Calculated properties

With r2SCAN, we obtain for Mg4MnPt15 in P4/mmm an energy above the ground-state hull of 0.0 meV per atom, a cohesive energy (E_coh) of 5.37 eV atom⁻¹, a total DOS at the Fermi energy of 0.84 per eV per atom, a band-structure Sommerfeld coefficient γ_band of 39.6 mJ/(mol K²), a ρ of 16.92 g cm⁻³ and a heat of formation with spin-orbit effects included of -0.576 eV atom⁻¹.